[LDA] BaSrAlGe (Amm2): density of states within about 0.2 eV of the Fermi level = 0.685 states/eV per atom, mean Fermi velocity = 2.391 10⁵ m/s
[SOGGA] Cu6Sn (R-3m): density of states within about 0.2 eV of the Fermi level = 0.293 states/eV per atom
[PBEsol] Rh2Sb (Fm-3m): density of states within about 0.2 eV of the Fermi level = 0.407 states/eV per atom, mean Fermi velocity = 7.221 10⁵ m/s
[LDA] Hf3Zr3CoBi2 (P-62m), +1% biaxial strain in the (0001) plane: density of states within about 0.2 eV of the Fermi level = 0.751 states/eV per atom
[v2-sregTM] TiTaNbMo6 (P312), -1.5% biaxial strain in the (0001) plane: density of states within about 0.2 eV of the Fermi level = 0.642 states/eV per atom
[HISS] diyttrium carbide electride (R-3m), +1.5% shear strain between [11-20] and [1-100]: density of states within about 0.2 eV of the Fermi level = 0.373 states/eV per atom, mean Fermi velocity = 1.976 10⁵ m/s, energy relative to the unstrained cell = 1.097 meV/atom, shear stress = 1.015 GPa
[r2SCAN+SOC] Au3SnSb2 (I4/mmm), (100) surface plane, 6.0 Å film: density of states within about 0.2 eV of the Fermi level = 0.491 states/eV per atom
[vdW-DF-cx] NbCo2Sn (Fm-3m): density of states within about 0.2 eV of the Fermi level = 1.270 states/eV per atom, mean Fermi velocity = 1.596 10⁵ m/s, spin polarisation near the Fermi level = -61.43 %, largest spin moment on one atom = 0.803 μB
[r2SCAN+SOC] TaCu (Pnma): density of states within about 0.2 eV of the Fermi level = 0.599 states/eV per atom
[r2SCAN] TaSe4 (P4/mcc), (110) surface plane, 8.3 Å film (remark: doubtful): density of states within about 0.2 eV of the Fermi level = 0.333 states/eV per atom
[r2SCAN+D3(BJ)] SiSTe (R-3m): density of states within about 0.2 eV of the Fermi level = 0.316 states/eV per atom
[r2SCAN+SOC] Co2RuSi2 (I4/mmm), +2% biaxial strain in the (001) plane, other dimensions held: density of states within about 0.2 eV of the Fermi level = 0.540 states/eV per atom, largest spin moment on one atom = 1.343 μB, largest orbital moment on one atom, in size = 0.041 μB